NaAcPo2 (R-3m), element: Na; r2SCAN, harmonic; 1D u_rms(Na) at 298 K (r2SCAN): 0.187 Å